Computed values

According to r2SCAN + SOC, SnCdCs2Br6 (No. 225) has a band gap Eg including spin-orbit coupling (r2SCAN) of 1.43 eV.
At the r2SCAN level, the (10-10) surface of YbB2 (P6/mmm) (ending in half a plane of Yb over B) shows a surface energy of 2.21 J m-2.
According to r2SCAN, Zr2TaTe6 (C2/m) has a ΔEf of -0.82 eV atom⁻¹.
According to PBEsol, ordered Zr0.5Hf0.5Ga2 (No. 191) has a stiffness matrix element C33 of 162.6 GPa, a stiffness matrix element C44 of 84.89 GPa, a VRH Poisson's ratio of 0.251, a longitudinal acoustic velocity (polycrystalline average) of 4.984 km/s, a transverse elastic wave velocity in the polycrystal of 2.876 km/s and an elastic-constant Debye temperature TD of 369.0 K.
At the HSE06 level, Sr2Mg3O5 (Immm) shows a volume of 12.9 Å³/atom.
According to r2SCAN, InZn5 (No. 65) has a mean atoms-in-molecules (AIM) charge on Zn of -0.01 e and a mean atoms-in-molecules (AIM) charge on In of 0.05 e.
At the r2SCAN level, Mg3Pd2In9 (Immm) shows an electron occupation of the 4d subshell per palladium atom of 9.4, a band center ε_4d − EF of occupied Pd states of -3.39 eV, an electron occupation of the 5s subshell per indium atom of 1.1, a band center ε_5s − EF of occupied In states of -5.89 eV, an electron occupation of the 5p subshell per indium atom of 2.3 and a band center ε_5p − EF of occupied In states of -3.37 eV.
At the r2SCAN+rVV10 level, PaLiS3 (No. 12) shows a Vzz at the Li nucleus of 0.029 ×10²¹ V/m², a ηQ(Li) of 0.35, an unsigned quadrupole coupling constant (QCC) of Li of 0.028 MHz, a highest NQR transition frequency for Li of 0.015 MHz, a Vzz at the Pa nucleus of 10.6 ×10²¹ V/m² and a ηQ(Pa) of 0.04.
At the r2SCAN level, Mn4RbS8 (No. 166) shows a volume of 25.3 Å³/atom.
According to r2SCAN+U, CrKRb2F6 (No. 87) has an energy above the hull (EAH) of 0.0 meV atom⁻¹ and a D_calc of 3.73 g/cm³.
At the r2SCAN+U level, VMgBaF6 (No. 163) (T = 300 K) shows a median phonon MFP for thermal transport of 8.7 nm, a median group velocity vg of the heat carriers of 2.5 km/s and a median relaxation time τ of the heat carriers of 3.3 ps.
At the r2SCAN level, PdPbCs2F6 (No. 225) shows a shortest Pd–F distance of 2.19 Å, a shortest Pb–F distance of 2.41 Å and a shortest Cs–F distance of 3.25 Å.
According to r2SCAN+U, Fe3Mn5Ca2Sr6O24 (No. 3) has a mean atoms-in-molecules (AIM) charge on Sr of 1.62 e, a mean atoms-in-molecules (AIM) charge on Ca of 1.64 e, a mean atoms-in-molecules (AIM) charge on Mn of 2.01 e, a mean atoms-in-molecules (AIM) charge on Fe of 1.97 e and a mean atoms-in-molecules (AIM) charge on O of -1.21 e.
At the r2SCAN level, V3PdPt4 (Pmmm) shows a density of states at the Fermi level of 0.69 per eV per atom.
At the r2SCAN level, SnRh8Sb2 (No. 71) shows a density of states at the Fermi energy including spin-orbit interaction of 0.55 per eV per atom.
According to MACE-MPA-0 (machine-learned potential), Cd3Ti9CN2 (No. 164) has an isotropic shear modulus μ (Hill approximation) of 68.83 GPa, a VRH Young's modulus of 175.8 GPa, a stiffness matrix element C11 of 226.5 GPa, a stiffness matrix element C12 of 86.25 GPa, a stiffness matrix element C13 of 80.98 GPa and a stiffness matrix element C33 of 234.2 GPa.
According to optB88-vdW, neutral Nb on the As site in Nb2TiAs (No. 1) (calculated in a cell of 32 atoms) has a mean density of states in a window of roughly ±0.4 eV centred on EF of 0.889 states/eV per atom.
According to r2SCAN, BaAuNpO6 (C2) has an electron effective mass me* along the a direction of 17 m0 and a b-axis electron effective mass of 34 m0.
At the r2SCAN level, Pd3IrNi4 (No. 139) shows a magnetic moment per atom of 0.71 μB per atom.
According to PBEsol, AgCu (P4/mmm) has a stiffness matrix element C13 of 122.8 GPa, a stiffness matrix element C33 of 155.9 GPa, a stiffness matrix element C44 of 67.61 GPa, a VRH Poisson's ratio of 0.358, a longitudinal acoustic velocity (polycrystalline average) of 4.391 km/s and a transverse elastic wave velocity in the polycrystal of 2.066 km/s.
According to r2SCAN+rVV10, a TiSi2 (021) (Cmcm)/C-type Ho2O3 (110) junction (remark: this method failed a lab check: work of separation) has a work of separation of 1.47 J m-2.
At the r2SCAN+rVV10 level, a rhombohedral RbHoS2 (0001)/orthorhombic BaCu2Se2 (101) junction shows a work of separation of 0.634 J m-2, a closest atomic contact across the interface of 3.14 Å and a dipole potential step across the interface of -3.62 eV.
At the r2SCAN+rVV10 level, I4/mmm In(001) on Fm-3m Ir(100), fit 4 shows a work of separation of 3.82 J m-2, a closest atomic contact across the interface of 2.69 Å and a contact potential difference of -1.63 eV.
According to r2SCAN, a neutral Cu vacancy in BaCu2O2 (I41/amd) (Cu-rich) has an unrelaxed E_form of 1.65 eV.